First-principles data

When tetragonal Ga3Ca4 (space group P4/nmm) is calculated with r2SCAN, the site magnetic moment (max.) is 0.21 μB, the saturation magnetic polarisation Js is 0.06 T, the spin polarization ratio at the Fermi energy (absolute value) is 61 % and the energy advantage of parallel spin alignment over the best alternative arrangement is 12.9 meV per magnetic atom.
When monoclinic NaAsSe2 (space group Cc) is calculated with r2SCAN, the high-frequency dielectric constant ε∞ is 6.02, the lowest optical phonon frequency ω_opt(Γ) is 43 1/cm, the frequency of the highest optical mode at the Γ point (LO–TO splitting included) is 298 1/cm and the mean infrared-active phonon frequency is 122 1/cm.
We ran r2SCAN+rVV10 on rhombohedral Au3Rb3P2 (space group R-3m) and found that its density is 6.68 g/cm³, its energy above the convex hull of competing phases is -51 meV/atom and its energy of cohesion is 3.18 eV/atom.
We ran r2SCAN on Pt5SnSi (space group P4/mmm) and found that its bulk modulus K is 224 GPa.
When hexagonal iron(III) oxide (Fe2O3) (space group P6_3/mmc) is calculated with r2SCAN+U, the saturation magnetic polarisation Js is 0.00 T and the energy advantage of parallel spin alignment over the best alternative arrangement is -203 meV per magnetic atom. In experiments on Fe2O3 (maghemite (γ), inverse spinel, Fd-3m), the saturation magnetisation is 0.522 T.
When tetragonal Ni6Ge2P (space group I4/mmm) is calculated with r2SCAN, the density is 7.69 g/cm³, the energy above the convex hull of competing phases is 104 meV/atom, the energy of cohesion is 4.62 eV/atom and the density of states at the Fermi energy is 0.43 per eV per atom.
We ran r2SCAN on tetragonal CrNa4SeBr3 (space group P4/nmm) and found that its density is 3.49 g/cm³, its energy above the convex hull of competing phases is 70 meV/atom and its energy of cohesion is 3.03 eV/atom.
When AlGa3P4 (space group P-43m) is calculated with PBEsol, the vL (polycrystal) is 6.434 km s⁻¹, the polycrystalline transverse sound velocity is 3.712 km s⁻¹ and the Debye temperature derived from elastic moduli is 450.6 K.